FeNiO₃ (space group R3̄, No. 148); DFT-r2SCAN; total spin moment 2.0 μB per formula unit
AlOs₂Si (space group Fm3̄m, No. 225); DFT-r2SCAN; total magnetic moment per formula unit 0.00 μB
molybdenum dioxide (space group I4₁/amd, No. 141); rev-vdW-DF2; net magnetic moment per f.u. 1.82 Bohr magnetons
spinel nickel germanate; r²SCAN+U; magnetic moment per formula unit 0.00 μB
Sr2MnO4 (space group I4/mmm); r²SCAN+U; magnetic moment 0.00 μB per formula unit
Al₂TeS₂ (space group I4₁md, No. 109); r²SCAN+rVV10; net moment per formula unit 0.00 μB
IrSn2Ge (space group P21/c); DFT-r2SCAN; magnetic moment per formula unit 0.00 μB
In₃NiCo₂ (space group P4/mmm, No. 123); PBEsol+SOC (remark: another spin order may be lower); magnetic moment 1.21 μB/formula unit
WCs₂Cl₄F₂ (space group C2/m, No. 12); r²SCAN+U+rVV10; magnetic moment 0.00 μB/formula unit
SnRuPb₂O₆ (space group C2/m, No. 12); DFT-r2SCAN (remark: another spin order may be lower); net magnetic moment 2.0 μB/formula unit
CrCdNaF₆ (space group P3̄1c, No. 163); PBE+U (remark: another spin order may be lower); total spin moment 3.00 μB/formula unit
Be₄NaO₄ (space group P6̄m2, No. 187); r²SCAN+rVV10; magnetic moment per formula unit 0.00 μB
Cr₃Ga₅O₁₂ (space group P2₁/m, No. 11); r²SCAN+U (remark: the magnetic order is undecided); magnetic moment 3.0 μB per formula unit
AlPt₃Ti₂ (space group Cmmm, No. 65); DFT-r2SCAN; net magnetic moment 1.66 μB/formula unit
theta-alumina; DFT-HSE06; total spin moment per formula unit 0.00 μB
La2Rh3PdGe4 (space group P-4m2); DFT-r2SCAN; total spin moment 0.00 μB per formula unit
MnGeSiO6 (space group Pmn21); r²SCAN+U; net magnetic moment 0.00 μB/formula unit
Ta2Se (space group P4/nmm); r²SCAN+rVV10; net moment 0.00 μB/formula unit
KCsO₂ (space group Pmn2₁, No. 31); DFT-r2SCAN; total magnetic moment per formula unit 0.00 μB
Sc₂BaSe₄ (space group Fd3̄m, No. 227); DFT-r2SCAN; magnetic moment 0.00 μB/formula unit
Y₁₁Lu₁₁Pb₂O₃₆ (space group Pm, No. 6); DFT-r2SCAN; magnetic moment 0.00 μB per formula unit
CuCaP₂O₇ (space group P2₁/c, No. 14); DFT-HSE06 (remark: in its own antiferromagnetic order); net magnetic moment per f.u. 0.00 Bohr magnetons
NiCu2AgAl (space group Pm); DFT-PBEsol; magnetic moment per formula unit 0.18 μB
CaFeN2 (space group P-1); DFT-r2SCAN; net magnetic moment 0.00 μB per formula unit